## ilmenite-type LiAsO3
G0W0 from r2SCAN results
G0W0 Fermi surface complexity factor for holes: 5.8
m_h* (G0W0, lightest direction): 2.80 m_e
one-shot GW effective mass of holes in the heaviest direction: 6.44 m_e
assured p-type complexity factor calculated with G0W0: 5.8
assured hole density-of-states effective mass (G0W0): 12.30 m_e